Crystal & Symmetry & Theory & Remark & Highest zone-center phonon [cm⁻¹] \\
\hline
V2O3 & C2/c & r²SCAN+U & without LO-TO splitting & 651 \\